Computed values

Ba2V2Se2OF2 (I4/mmm); PBEsol+SOC (remark: not the ground state); magnetic moment 0.55 μB/atom
Mn2AlIn (P4/mmm); DFT-HSE06; magnetic moment 2.08 μB/atom